First-principles data

RbNa2MnH6 (rubidium sodium manganese hydride) [P21/c] was studied in r2SCAN, where its m_e* (8° from a*) equals 1.4 mₑ, its electron m* (∥ b) equals 1.8 mₑ and its electron effective mass at 8° from the c axis equals 2.5 mₑ.

Within r²SCAN+rVV10, C19H12BrN [P-1] is found to have a conduction-band effective mass at 8° from the a axis of 2.1 mₑ, an electron effective mass at 9° from the b axis of 9.9 mₑ and a conduction-band effective mass at 5° from the normal to the (001) plane of 20 mₑ.

Within r²SCAN+rVV10, CsAuS (cesium gold sulfide) [Cmcm] is found to have an electron effective mass along c of 0.28 mₑ, an electron m* (∥ b) of 0.92 mₑ and a m_e*[100] of 1.1 mₑ.

Ag2MnSnTe4 (silver manganese tin telluride) [Pmn21] was studied in r²SCAN+rVV10, where its m_e*[100] equals 0.21 mₑ, its electron effective mass along c equals 0.25 mₑ and its electron m* (∥ b) equals 0.37 mₑ.

Within r²SCAN+rVV10, gadolinium sesquichloride [C2/m] is found to have an electron m* (∥ b) of 1.5 mₑ and an electron effective mass at 8° from the c axis of 22 mₑ.

C2H8CuMoN2O4 [P21/c] was studied in r²SCAN+rVV10, where its electron m* (∥ b) equals 10 mₑ and its conduction-band effective mass at 4° from the a axis equals 16 mₑ.

Tl2ZrBr2Cl4 [C2/m] was studied in r²SCAN+rVV10, where its m_e* (3° from a*) equals 1.3 mₑ, its electron m* (∥ b) equals 2.8 mₑ and its electron effective mass at 3° from the c axis equals 3.0 mₑ.

CdGaAlS4 (cadmium gallium aluminum sulfide) [I-4] was studied in r2SCAN, where its effective mass of conduction electrons within the a–b plane equals 0.24 mₑ and its electron effective mass along c equals 0.34 mₑ.